First-principles data

orthorhombic ZnTe5 (space group Pmna)
functional: PET-OMAD-S (machine-learned potential)
volume of the conventional unit cell (Z = 2): 331.3 Å³
volume per atom: 27.61 Å³